First-principles data

1. SrEu9Si6 [I4/m]: PBE+U unit cell volume 974.7 Å³, number of formula units Z 2, volume per atom 30.46 Å³
2. Li-Rh-In compound LiRhIn2 [Fm-3m]: CHGNet 0.3.0 (machine-learned potential) volume of the unit cell (Z = 4) 279.3 Å³, volume per atom 17.46 Å³
3. Al3PAsSb [P3m1]: GGA-PBEsol unit cell volume 144.3 Å³, number of formula units Z 1, volume per atom 24.05 Å³
4. Ni-Au-Pd-Al compound NiAuPd3Al [P-6m2]: GGA-PBEsol unit-cell volume 86.48 Å³, number of formula units Z 1
5. Ba2SrCaSe3S [P1]: GGA-PBEsol unit cell volume 485.9 Å³, number of formula units Z 2, volume per atom 30.37 Å³
6. SrSiVBiO8 [P3]: GAM conventional cell volume 171.4 Å³, number of atoms in the cell 12, volume per atom 14.28 Å³
7. indium gallium aluminum oxide In2GaAlO6 [P-6m2]: GGA-PBEsol volume of the conventional unit cell 114.5 Å³, number of atoms in the cell 10, volume per atom 11.45 Å³
8. Ta-Ti-Mn-W compound Ta3TiMn8W4 [Pm-3m]: r2SCAN meta-GGA unit cell volume 216.4 Å³, number of atoms in the cell 16, volume per atom 13.53 Å³
9. 4H-GeC [P63mc]: r2SCAN meta-GGA volume of the unit cell (Z = 4) 95.23 Å³, volume per atom 11.90 Å³
10. NbCo3 [Fmmm]: GGA-PBEsol conventional cell volume (Z = 4) 187.2 Å³
11. yttrium lutetium gallium nitride Y2Lu5GaN8 [P4/mmm]: r2SCAN meta-GGA unit cell volume (Z = 1) 212.6 Å³
12. LiNa2AgI4 [I-42m]: GGA-PBEsol conventional cell volume (16 atoms) 603.8 Å³, volume per atom 37.74 Å³